Calculated properties

Q: What does r2SCAN give for SnHf2SiO8 (Pm)?
A: The volume of the unit cell is 133.9 Å³ and the number of formula units Z is 1.

Q: What does r2SCAN give for CaAg2Ge2 (I4/mmm)?
A: The unit cell volume (10 atoms) is 203.8 Å³.

Task: estimate the PBEsol result for NbMo3W2CN5 (Pm).
Answer: unit-cell volume (Z = 1) 121.4 Å³

Task: estimate the PBE result for Ga3Al2As3Sb2 (I-4m2).
Answer: unit cell volume 523.5 Å³ and number of atoms in the cell 20